Simulation summary

[DFT-r2SCAN] Sc2Pt3Zn (P4/mmm): formation enthalpy = -1.12 eV/atom
[DFT-PBE] Na3AgGe2S6 (P1): formation enthalpy = -0.68 eV/atom